{"formula": "trigonal Ba5 O15 Ta4", "sg": "P-3m1", "xc": "r2SCANh", "cell volume (Z = 1) [Å³]": 343.2}
{"formula": "YbOI", "sg": "P4/nmm", "xc": "r2SCAN+rVV10", "conventional cell volume (6 atoms) [Å³]": 137.1}
{"formula": "monoclinic Mg1 Rh1 Zn1", "sg": "Pm", "xc": "vdW-DF2", "unit cell volume [Å³]": 98.96, "number of formula units Z": 2, "volume per atom [Å³]": 16.49}
{"formula": "rhombohedral Ga1 In1 Se1 Te1", "sg": "R3m", "xc": "PBE+D3(BJ)", "cell volume (hexagonal axes) [Å³]": 354.6, "number of formula units Z": 3}
{"formula": "tetragonal As1 Mn1 Pd1", "sg": "P4/nmm", "xc": "DFT-PBE", "unit cell volume (6 atoms) [Å³]": 97.68, "volume per atom [Å³]": 16.28}
{"formula": "In2SeBr4", "sg": "I4/mmm", "xc": "DFT-PBEsol", "volume of the conventional unit cell [Å³]": 457.2, "number of formula units Z": 2}
{"formula": "rhombohedral Al2 S1 Se1", "sg": "R3m", "xc": "r2SCAN+D3(BJ)", "unit-cell volume (hexagonal axes) [Å³]": 278.5, "number of formula units Z": 3}
{"formula": "rhombohedral I1 Ra2 Sb1", "sg": "R-3m", "xc": "r2SCAN+rVV10", "conventional cell volume (hexagonal axes) [Å³]": 591.0, "number of atoms in the cell": 12, "volume per atom [Å³]": 49.25}
{"formula": "monoclinic Ca2 Li1 Pt1", "sg": "Cm", "xc": "DFT-HSE06", "unit-cell volume [Å³]": 224.6, "number of formula units Z": 2}
{"formula": "tetragonal Au1 Ga6 La1", "sg": "P4/mmm", "xc": "DFT-HSE06", "conventional cell volume [Å³]": 159.0, "number of atoms in the cell": 8}
{"formula": "cubic P12 Pr1 Ru4", "sg": "Im-3", "xc": "revPBE+D3", "conventional cell volume (Z = 2) [Å³]": 506.3}
{"formula": "monoclinic Ag3 H4 Li1 Sn2", "sg": "C2", "xc": "PET-OMat-S (machine-learned potential)", "unit cell volume (20 atoms) [Å³]": 303.6}
{"formula": "NbAu2", "sg": "P6/mmm", "xc": "DFT-r2SCAN", "conventional cell volume (Z = 1) [Å³]": 51.64, "volume per atom [Å³]": 17.21}
{"formula": "rhombohedral Ag1 Cr8 O13", "sg": "R-3", "xc": "PBE+U", "unit cell volume (hexagonal axes, Z = 3) [Å³]": 737.9}
{"formula": "MgMnTeO6", "sg": "P312", "xc": "r2SCAN+U", "unit cell volume [Å³]": 97.02, "number of formula units Z": 1, "volume per atom [Å³]": 10.78}
{"formula": "NiCo3GeSi3", "sg": "R3", "xc": "DFT-r2SCAN", "conventional cell volume (hexagonal axes, Z = 3) [Å³]": 264.2, "volume per atom [Å³]": 11.01}
{"formula": "rutile GeO2", "xc": "DFT-PBE", "cell volume (6 atoms) [Å³]": 58.52}
{"formula": "β-cristobalite SiO2", "sg": "I-42d", "xc": "rigid-ion Morse (force field)", "remark": "doubtful", "cell volume V [Å³]": 204.1, "number of formula units Z": 4}
{"formula": "orthorhombic In3 N1 P2", "sg": "Cmc2_1", "xc": "DFT-r2SCAN", "unit cell volume (24 atoms) [Å³]": 525.6}
{"formula": "triclinic S7 Ti1 W1 Zr1", "sg": "P1", "xc": "r2SCAN+rVV10", "cell volume [Å³]": 1593, "number of atoms in the cell": 80}
{"formula": "hexagonal Ag2 As1 Bi1 Sr2", "sg": "P-6m2", "xc": "PET-MAD-S 1.6 (machine-learned potential)", "unit cell volume [Å³]": 165.3, "number of formula units Z": 1}
{"formula": "orthorhombic B3 Co1 Ni2", "sg": "Cmcm", "xc": "MACE-MPA-0 (machine-learned potential)", "unit cell volume [Å³]": 189.5, "number of atoms in the cell": 24, "volume per atom [Å³]": 7.897}
{"formula": "monoclinic Hf2 S1 Se3", "sg": "C2/m", "xc": "PET-MAD-S 1.6+D3(BJ) (machine-learned potential)", "unit cell volume [Å³]": 591.6, "number of atoms in the cell": 24}
{"formula": "rhombohedral Cr1 O2 Rb1", "sg": "R-3m", "xc": "r2SCAN+U+rVV10", "cell volume (hexagonal axes) [Å³]": 154.6, "number of atoms in the cell": 12, "volume per atom [Å³]": 12.88}
{"formula": "tetragonal Cd1 Mg4 S5", "sg": "I-4m2", "xc": "DFT-r2SCAN", "unit cell volume [Å³]": 464.0, "number of formula units Z": 2}
{"formula": "C14H24O2", "sg": "P21", "xc": "r2SCAN+rVV10", "conventional cell volume [Å³]": 588.8, "number of formula units Z": 2, "volume per atom [Å³]": 7.360}
{"formula": "triclinic Cu4 Ge1 Hg2 S4 Se4 Si1", "sg": "P1", "xc": "DFT-PBEsol", "unit cell volume [Å³]": 332.0, "number of formula units Z": 1, "volume per atom [Å³]": 20.75}
{"formula": "cubic LaFeO3", "sg": "Pm-3m", "xc": "DFT-r2SCAN", "conventional cell volume [Å³]": 58.95, "number of formula units Z": 1}
{"formula": "monoclinic Ag1 W6", "sg": "C2/m", "xc": "EAM (force field)", "volume of the unit cell [Å³]": 229.6, "number of formula units Z": 2, "volume per atom [Å³]": 16.40}
{"formula": "α-Hf", "xc": "SCAN", "unit-cell volume [Å³]": 43.00, "number of atoms in the cell": 2}
{"formula": "orthorhombic Ba2 Co1 O3", "sg": "Immm", "xc": "HISS", "remark": "doubtful", "cell volume V [Å³]": 198.8, "number of atoms in the cell": 12}
{"formula": "orthorhombic Co1 Ni2 Ru1 Si4 Zr2", "sg": "C222", "xc": "PET-OMat-S (machine-learned potential)", "conventional cell volume (20 atoms) [Å³]": 283.7}